DFT results

CsCrTe₂ in R3m was studied in HSE06 hybrid DFT, where its highest spin magnetic moment among all atomic sites equals 3.355 μB.
Within r2SCAN meta-GGA, MoRe2Os5C2 in P-6m2 is found to have an enthalpy of formation of -0.03 eV atom⁻¹.
Within HSEsol, a film with its surfaces parallel to the (110) planes of VPt₃Zn₂ (~8 Å slab cut parallel to the {110} planes of the tetragonal parent structure) is found to have a work function of 4.86 eV.
Within r2SCAN meta-GGA, Ca₂BiO₂(AsO₄) in Cmc2₁ (at T = 600 K) is found to have a grain-interior phonon thermal conductivity parallel to a at 100 nm grain size of 1.0 W m⁻¹ K⁻¹, a lattice thermal conductivity along the b axis within a single 100 nm grain of 0.72 W m⁻¹ K⁻¹ and a c-axis lattice thermal conductivity of a single 100 nm grain of 1.4 W m⁻¹ K⁻¹.